Hf<sub>2</sub>Si<sub>2</sub>Zr (#127) / first-order quasi-harmonic phonons in HSE06 (with r2SCAN's k-mesh correction) / mean linear thermal expansion at 300 K by HSE06: 6.9 10⁻⁶/K / mean linear thermal expansion from 300 to 1000 K by HSE06: 7.4 10⁻⁶/K / mean Grüneisen parameter at 300 K by HSE06: 1.42 / thermal pressure coefficient at 300 K by HSE06: 2.96 MPa/K / Reuss bulk modulus at 300 K by HSE06: 140.9 GPa / heat capacity at constant pressure at 300 K by HSE06: 115.5 J/(mol K)
orthorhombic perovskite O<sub>3</sub>RhSm / first-order quasi-harmonic phonons in HSE06 (with r2SCAN's k-mesh correction) / mean linear thermal expansion at 300 K by HSE06: 6.7 10⁻⁶/K / mean linear thermal expansion from 300 to 1000 K by HSE06: 8.0 10⁻⁶/K / mean Grüneisen parameter at 300 K by HSE06: 1.51 / thermal pressure coefficient at 300 K by HSE06: 4.10 MPa/K / Reuss bulk modulus at 300 K by HSE06: 200.8 GPa / heat capacity at constant pressure at 300 K by HSE06: 97.5 J/(mol K)
Cs2GaAlTe4 (I-42m) / first-order quasi-harmonic phonons in HSE06 (with r2SCAN's k-mesh correction) / mean linear thermal expansion at 300 K by HSE06: 31.2 10⁻⁶/K / mean Grüneisen parameter at 300 K by HSE06: 1.37 / thermal pressure coefficient at 300 K by HSE06: 1.42 MPa/K / Reuss bulk modulus at 300 K by HSE06: 13.5 GPa / heat capacity at constant pressure at 300 K by HSE06: 200.0 J/(mol K) / volume at 300 K with vibrations by HSE06: 39.38 Å³ per atom
chalcopyrite AgAlSe2 (I-42d) / first-order quasi-harmonic phonons in HSE06 (with r2SCAN's k-mesh correction) / mean linear thermal expansion at 300 K by HSE06: 7.6 10⁻⁶/K / mean linear thermal expansion from 300 to 1000 K by HSE06: 8.3 10⁻⁶/K / mean Grüneisen parameter at 300 K by HSE06: 0.82 / thermal pressure coefficient at 300 K by HSE06: 1.27 MPa/K / Reuss bulk modulus at 300 K by HSE06: 54.0 GPa / heat capacity at constant pressure at 300 K by HSE06: 93.2 J/(mol K)
alpha-PbO2-type zinc fluoride (ZnF2) / first-order quasi-harmonic phonons in HSE06 (with r2SCAN's k-mesh correction) / mean linear thermal expansion at 300 K by HSE06: 11.6 10⁻⁶/K / mean linear thermal expansion from 300 to 1000 K by HSE06: 13.2 10⁻⁶/K / mean Grüneisen parameter at 300 K by HSE06: 1.08 / thermal pressure coefficient at 300 K by HSE06: 3.36 MPa/K / Reuss bulk modulus at 300 K by HSE06: 92.7 GPa / heat capacity at constant pressure at 300 K by HSE06: 66.3 J/(mol K); vs observed: ZnF2 (P42/mnm): linear thermal expansion coefficient 9.8 10⁻⁶/K, bulk modulus 105.2 GPa (adiabatic); ZnF2 (phase not stated): heat capacity 65.696 J/(mol K) (298 K, from polynomial fit against temperature); ZnF2 (rutile, P42/mnm): Grüneisen parameter 1.018 (298 K)
Zn3BeSi2O8 (R3) / first-order quasi-harmonic phonons in HSE06 (with r2SCAN's k-mesh correction) / mean linear thermal expansion at 300 K by HSE06: 2.2 10⁻⁶/K / mean linear thermal expansion from 300 to 1000 K by HSE06: 3.9 10⁻⁶/K / mean Grüneisen parameter at 300 K by HSE06: 0.38 / thermal pressure coefficient at 300 K by HSE06: 0.90 MPa/K / Reuss bulk modulus at 300 K by HSE06: 139.6 GPa / heat capacity at constant pressure at 300 K by HSE06: 234 J/(mol K)